Task: estimate the r2SCAN result for Hf3C2N [No. 164].
Answer: energy above hull 7 meV/atom, cohesive energy 7.94 eV/atom, states at Fermi level 0.15 per eV per atom, unenhanced Sommerfeld coefficient 2.10 mJ/(mol K²), density 12.99 g/cm³ and formation energy with spin-orbit coupling -1.418 eV/atom

Q: What does r2SCAN give for UFe2P2 [No. 139]?
A: The energy above hull is 0.0 meV/atom, the cohesive energy is 5.06 eV/atom, the states at Fermi level is 0.72 per eV per atom, the unenhanced Sommerfeld coefficient is 8.45 mJ/(mol K²), the density is 9.60 g/cm³ and the formation energy with spin-orbit coupling is -0.753 eV/atom.

Task: estimate the r2SCAN result for Ba8Ag [No. 139].
Answer: energy above hull 67 meV/atom, cohesive energy 2.12 eV/atom, states at Fermi level 0.75 per eV per atom, unenhanced Sommerfeld coefficient 15.84 mJ/(mol K²) and density 3.91 g/cm³

Task: estimate the r2SCAN result for LaMg9Ag2 [No. 141].
Answer: energy above hull 0.0 meV/atom, cohesive energy 2.24 eV/atom, states at Fermi level 0.41 per eV per atom, unenhanced Sommerfeld coefficient 11.6 mJ/(mol K²) and density 3.50 g/cm³

Q: What does r2SCAN give for ScRhPtCu [No. 47]?
A: The energy above hull is 0.0 meV/atom, the cohesive energy is 5.55 eV/atom, the states at Fermi level is 0.50 per eV per atom, the unenhanced Sommerfeld coefficient is 4.68 mJ/(mol K²), the density is 11.49 g/cm³ and the formation energy with spin-orbit coupling is -0.778 eV/atom.

Q: What does r2SCAN give for TmCo3B2 [No. 191]?
A: The energy above hull is 8 meV/atom, the states at Fermi level is 0.34 per eV per atom, the unenhanced Sommerfeld coefficient is 4.80 mJ/(mol K²), the density is 9.69 g/cm³ and the net moment without 4f moments is 0.27 μB per formula unit.

Task: estimate the r2SCAN result for Mn2RhSe4 [C2/m].
Answer: energy above hull 76 meV/atom, cohesive energy 3.83 eV/atom, states at Fermi level 0.29 per eV per atom, unenhanced Sommerfeld coefficient 4.83 mJ/(mol K²) and density 6.45 g/cm³

Q: What does r2SCAN give for Pd4SbTe [No. 36]?
A: The energy above hull is 99 meV/atom, the cohesive energy is 3.87 eV/atom, the states at Fermi level is 0.35 per eV per atom, the unenhanced Sommerfeld coefficient is 4.98 mJ/(mol K²), the density is 9.48 g/cm³ and the formation energy with spin-orbit coupling is -0.319 eV/atom.